r²SCAN run on Ta2Ru3Pd3 [Pmmm] finished: E_above_hull = 52 meV/atom, energy of cohesion = 6.21 eV per atom, N(E_F) = 0.61 per eV per atom, bare linear specific-heat coefficient γ_b = 11.52 mJ/(mol K²), volumetric mass density = 13.84 g/cm³, formation energy E_f calculated with spin–orbit coupling (SOC) = -0.324 eV per atom
GGA-PBEsol run on B5N4P [I-4] finished: C_p(300 K) = 103.7 J/(mol K), entropy (298.15 K) = 48.98 J/(mol K), directionally averaged long-wavelength refractive index = 2.417, birefringence (n_e − n_o) = -0.012
r²SCAN run on TiHfGe [P-62m] finished: E_above_hull = 0.0 meV/atom, energy of cohesion = 5.73 eV per atom, N(E_F) = 0.45 per eV per atom, bare linear specific-heat coefficient γ_b = 3.18 mJ/(mol K²), volumetric mass density = 9.37 g/cm³, formation energy E_f calculated with spin–orbit coupling (SOC) = -0.751 eV per atom
r²SCAN run on AlZnAu6 [P-6m2] finished: E_above_hull = 40 meV/atom, energy of cohesion = 3.36 eV per atom, N(E_F) = 0.29 per eV per atom, bare linear specific-heat coefficient γ_b = 5.44 mJ/(mol K²), volumetric mass density = 15.86 g/cm³, formation energy E_f calculated with spin–orbit coupling (SOC) = -0.173 eV per atom
r²SCAN run on GaCo5Ti2B2 [P4/mbm] finished: E_above_hull = 51 meV/atom, energy of cohesion = 5.31 eV per atom, N(E_F) = 0.40 per eV per atom, bare linear specific-heat coefficient γ_b = 9.5 mJ/(mol K²), volumetric mass density = 7.66 g/cm³
r²SCAN run on GaCoMnV [P-43m] finished: E_above_hull = 53 meV/atom, energy of cohesion = 4.13 eV per atom, N(E_F) = 0.52 per eV per atom, bare linear specific-heat coefficient γ_b = 4.88 mJ/(mol K²), volumetric mass density = 7.92 g/cm³
PBEsol+DMFT run on RhPdO2 [R-3m] finished: γ_el = 1.824 mJ/(mol K²)
PBEsol+DMFT run on VCr2 [I4/mmm] finished: γ_el = 3.807 mJ/(mol K²)
a learned potential, harmonic, at constant volume, on a structure that the potential relaxed and DFT didn't run on CsClO4 [Pnma] finished: harmonic phonon heat capacity at 298 K calculated with a machine-learned potential = 102.0 J/(mol K) [measured: heat capacity 108.3 J/(mol K) (298 K)]
PBEsol+DMFT run on InAlPt2Pd4 [I4/mmm] finished: γ_el = 11.728 mJ/(mol K²)
r²SCAN run on BiRhSb [P2_1/c] finished: E_above_hull = 60 meV/atom, energy of cohesion = 3.74 eV per atom, N(E_F) = 0.30 per eV per atom, bare linear specific-heat coefficient γ_b = 2.10 mJ/(mol K²), volumetric mass density = 10.05 g/cm³, formation energy E_f calculated with spin–orbit coupling (SOC) = -0.283 eV per atom
r²SCAN run on RhCoMnSb [F-43m] finished: E_above_hull = 49 meV/atom, energy of cohesion = 4.31 eV per atom, N(E_F) = 0.19 per eV per atom, bare linear specific-heat coefficient γ_b = 1.80 mJ/(mol K²), volumetric mass density = 9.58 g/cm³, formation energy E_f calculated with spin–orbit coupling (SOC) = -0.322 eV per atom
r²SCAN run on CoMnLaP2 [I-4m2] finished: E_above_hull = 133 meV/atom, energy of cohesion = 4.71 eV per atom, N(E_F) = 0.54 per eV per atom, bare linear specific-heat coefficient γ_b = 6.40 mJ/(mol K²), volumetric mass density = 6.16 g/cm³
r²SCAN run on Ir2Ti6N [C2/m] finished: E_above_hull = 83 meV/atom, energy of cohesion = 6.16 eV per atom, N(E_F) = 0.83 per eV per atom, bare linear specific-heat coefficient γ_b = 17.55 mJ/(mol K²), volumetric mass density = 8.49 g/cm³, formation energy E_f calculated with spin–orbit coupling (SOC) = -0.927 eV per atom
r²SCAN run on AlPdCu2 [F-43m] finished: E_above_hull = 74 meV/atom, energy of cohesion = 4.26 eV per atom, N(E_F) = 0.31 per eV per atom, bare linear specific-heat coefficient γ_b = 2.92 mJ/(mol K²), volumetric mass density = 8.36 g/cm³
r²SCAN, quasi-harmonic to first order, at constant pressure, with the electrons' part, if any run on Ga2La2Si3 [C2/m] finished: C_P (r²SCAN, T = 300 K) = 167.3 J/(mol K)
r²SCAN run on Ti8C3O3N [R-3m] finished: E_above_hull = 25 meV/atom, energy of cohesion = 6.75 eV per atom, N(E_F) = 0.47 per eV per atom, bare linear specific-heat coefficient γ_b = 16.7 mJ/(mol K²), volumetric mass density = 5.08 g/cm³
r²SCAN+rVV10 run on CdAgSb [F-43m] finished: E_above_hull = 70 meV/atom, energy of cohesion = 2.42 eV per atom, N(E_F) = 0.28 per eV per atom, bare linear specific-heat coefficient γ_b = 2.01 mJ/(mol K²), volumetric mass density = 7.98 g/cm³, formation energy E_f calculated with spin–orbit coupling (SOC) = 0.007 eV per atom
r²SCAN run on Sn3Ni12W [P4/mmm] finished: E_above_hull = 24 meV/atom, energy of cohesion = 4.70 eV per atom, N(E_F) = 0.66 per eV per atom, bare linear specific-heat coefficient γ_b = 25.0 mJ/(mol K²), volumetric mass density = 10.48 g/cm³, formation energy E_f calculated with spin–orbit coupling (SOC) = -0.095 eV per atom
r²SCAN run on IrFePb2O8 [Cmmm] finished: E_above_hull = 96 meV/atom, energy of cohesion = 4.36 eV per atom, N(E_F) = 0.06 per eV per atom, bare linear specific-heat coefficient γ_b = 1.7 mJ/(mol K²), volumetric mass density = 8.85 g/cm³, formation energy E_f calculated with spin–orbit coupling (SOC) = -0.984 eV per atom
r²SCAN run on Pd12Ti3Mg [P4/mmm] finished: E_above_hull = 0.0 meV/atom, energy of cohesion = 4.69 eV per atom, N(E_F) = 0.43 per eV per atom, bare linear specific-heat coefficient γ_b = 16.3 mJ/(mol K²), volumetric mass density = 10.08 g/cm³
PBEsol+DMFT run on Ru2LaSrGe2 [P4mm], applied [100]–[001] shear of +6.75% finished: γ_el = 12.576 mJ/(mol K²)
r²SCAN+rVV10 run on V2TiSe6 [C2/m] finished: E_above_hull = 15 meV/atom, energy of cohesion = 4.44 eV per atom, N(E_F) = 0.25 per eV per atom, bare linear specific-heat coefficient γ_b = 5.40 mJ/(mol K²), volumetric mass density = 5.35 g/cm³
r²SCAN run on Hf6MnSn2 [P-62m] finished: E_above_hull = 5 meV/atom, energy of cohesion = 5.62 eV per atom, N(E_F) = 0.63 per eV per atom, bare linear specific-heat coefficient γ_b = 13.41 mJ/(mol K²), volumetric mass density = 11.92 g/cm³, formation energy E_f calculated with spin–orbit coupling (SOC) = -0.301 eV per atom